Computed values

Formula & Symmetry & Case & Functional & Total magnetic moment per atom [μB per atom] \\
\hline
Mo3O7Zn & R3 & - & r²SCANh & 0.00 \\
HfZrIr2Co2In2 & P-4m2 & -1.6% biaxial strain in the (001) plane & r2SCAN meta-GGA & 0.26 \\
Cu2Mg2Pt21Ti3 & R-3m & - & r2SCAN meta-GGA & 0.00 \\
Cd4Zr3 & I4/mmm & - & r²SCAN+rVV10 & 0.00 \\